Calculated properties

monoclinic cobalt aluminum bromide (CoAl₂Br₈) in #12 by r2SCAN+U+rVV10 → magnitude of e²qQ/h at the Al site 5.02 MHz, highest Al NQR frequency 1.42 MHz
Mo3Se4S2 in P3m1 by r2SCAN and r2SCAN+rVV10 → refractive index for light polarized perpendicular to the c axis 3.897, refractive index for polarisation parallel to the c-axis 2.366